Computed values

- InGeTe3 [P-31m]: HSE06 + SOC thermopower S (undoped, a direction, 600 K) 186 μV K⁻¹, thermopower S (undoped, a direction, 900 K) -9 μV K⁻¹, c-axis Seebeck coefficient α<sub>c</sub> (undoped, T = 600 K) -494 μV K⁻¹, c-axis Seebeck coefficient α<sub>c</sub> (undoped, T = 900 K) -299 μV K⁻¹